First-principles data

formula  space group  method  E_form [eV/atom]
La2Cr4SiGe3C2  I4mm  PBEsol  -0.45